Simulation summary

Within MACE-MPA-0 (machine-learned potential), Ta2BaSe2S4 (No. 8) is found to have a unit cell volume of 510.4 Å³ and a number of atoms in the cell of 18.

Within GGA-PBEsol, Pd12Te (No. 148) is found to have a unit cell volume (hexagonal axes, Z = 3) of 583.0 Å³.

C15 YIr2 (Fd-3m) was studied in revPBE, where its unit cell volume equals 440.6 Å³ and its number of atoms in the cell equals 24.

calcium gallate (CaGa2O4) (No. 227) was studied in r²SCAN, where its unit cell volume equals 655.8 Å³, its number of formula units Z equals 8 and its volume per atom equals 11.71 Å³.

Within GGA-PBE, HfTiCN (No. 123) is found to have a unit cell volume of 44.05 Å³ and a number of atoms in the cell of 4.

Mg2TeS (No. 8) was studied in LAK, where its unit cell volume equals 450.0 Å³ and its number of formula units Z equals 4.

InTlCaBrCl3 (No. 8) was studied in PET-OMAD-S (machine-learned potential), where its unit cell volume equals 429.7 Å³ and its number of formula units Z equals 2.

L10 FePt (P4/mmm) was studied in GGA-PBEsol, where its unit cell volume equals 26.97 Å³ and its number of atoms in the cell equals 2.